Simulation summary

| formula | symmetry | method | unit cell volume (36 atoms) [Å³] |
|---|---|---|---|
| Au2 Cl1 Cs5 H1 | Cmcm | r2SCAN+rVV10 | 1398 |